First-principles data

Q: What does DFT (r2SCAN) give for MnMo4V5 in #123?
A: The volume is 14.2 A^3/atom.